Task: estimate the r2SCAN+rVV10 result for tetragonal PbY$_{5}$Te$_{4}$ (I4/m).
Answer: interband ε2 (3 eV) 6.3 and interband ε2 (5 eV) 8.2